Crystal	Symmetry	Case	Method	Remark	Result
tetragonal LiTlS	P4/nmm, #129	Pb at the Tl position, at the allowed chemical potentials that minimize its formation energy	r2SCAN+rVV10 with HSE06 band edges	-	ΔEf(q = +1) with the Fermi energy at the VBM -0.73 eV; ΔEf(q = 0) with the Fermi energy at the VBM 0.78 eV; ΔEf(q = -1) with the Fermi energy at the VBM 2.73 eV
orthorhombic Sr2GaGeTe5	Cmc21, #36	-	r2SCAN+rVV10	-	density of states at the Fermi level 0.34 per eV per atom
monoclinic In3AsTe3	Cm, #8	-	r2SCAN+rVV10	-	occupied As 4p band center relative to the valence band maximum -3.18 eV; 5s orbital population per Te atom (occupied states) 1.7; occupied Te 5s band center relative to the valence band maximum -11.21 eV; 5p orbital population per Te atom (occupied states) 4.3; occupied Te 5p band center relative to the valence band maximum -2.71 eV
rhombohedral CuCNTe	R3m, #160	-	DFT-r2SCAN	-	Debye temperature (elastic) 223.9 K
monoclinic La2Y5	C2/c, #15	-	DFT-r2SCAN	-	density of states at the Fermi level 1.02 per eV per atom
tetragonal MgNiO2	I41/amd, #141	temperature: 300, grain: 20, mass of: Mg, mass: 58.7	Boltzmann equation in r2SCAN+U, with Mg's mass set to 58.7	-	mean fractional linewidth ⟨Γ/ω⟩ at T = 300 K from the phonon BTE (r2SCAN+U, one element assigned a different mass) 1.54 %; coherence fraction κC/κL at 300 K (r2SCAN+U, BTE, one element's mass changed) 1.55 %; 4ph share of the total scattering rate of heat-carrying phonons at 300 K (r2SCAN+U phonon BTE, mass substitution on one element) 7.2 %; Λ50 at 300 K (phonon BTE, r2SCAN+U, mass of one element changed) 397.0 nm
orthorhombic YFeAl4	Pmma, #51	-	DFT-r2SCAN	-	principal component of the electric field gradient at the yttrium site 5.57 ×10²¹ V/m²; electric field gradient asymmetry η at the yttrium nucleus 0.59; principal component of the electric field gradient at the iron site 1.06 ×10²¹ V/m²; electric field gradient asymmetry η at the iron nucleus 0.51
tetragonal Ba2InGa4Sn3	P-4m2, #115	-	DFT-r2SCAN	-	shortest Ga–Sn bond length 2.72 Å; shortest In–Ga bond length 2.85 Å; shortest Ba–Ga bond length 3.62 Å
orthorhombic Al4N3As	Pmm2, #25	-	PET-OMAD-S (machine-learned potential)	-	formation energy per atom -0.99 eV atom⁻¹
tetragonal SnGe3	P-4m2, #115	-	DFT-r2SCAN	-	elastic tensor component C11 123 GPa; elastic tensor component C12 18.8 GPa; elastic tensor component C13 40.0 GPa; elastic tensor component C33 105 GPa; elastic tensor component C44 52.7 GPa; elastic tensor component C66 31.6 GPa
cubic SiGe3C4	P-43m, #215	-	DFT-PBEsol	-	aggregate compressional wave velocity VP 8.758 km/s; aggregate shear-wave velocity VS 5.478 km/s; Debye temperature (elastic) 796.4 K
non-crystalline Hf0.6Y0.3Al0.1OxNy (N/(N+O) = 0.5)	-	-	r2SCAN+rVV10	a learned potential made the glass	optical dielectric constant 5.52; ε(0) 22.8
orthorhombic CuInHfS4	Imma, #74	Nb at the Hf position, at the allowed chemical potentials that minimize its formation energy	r2SCAN with HSE06 band edges	-	ΔEf(q = +1) with the Fermi energy at the VBM -0.23 eV; ΔEf(q = 0) with the Fermi energy at the VBM 0.65 eV; ΔEf(q = -1) with the Fermi energy at the VBM 1.91 eV; ΔEf(q = -2) with the Fermi energy at the VBM 3.58 eV
K2Zn2(SO4)3	P213	-	DFT-r2SCAN	-	convex hull distance ΔE_hull 1 meV per atom; energy of cohesion 4.26 eV atom⁻¹; D_calc 3.38 g/cc
tetragonal HfZr3Au2	P4mm, #99	-	vdW-DF3-opt1	-	mean atomic volume 20.4 A^3/atom
monoclinic Ba2LaAg5Se6	C2/m, #12	-	HSE06+SOC	-	electrical conductivity per relaxation time σ/τ of the undoped material at 900 K 3.1e-05 ×10¹⁸ per Ω m s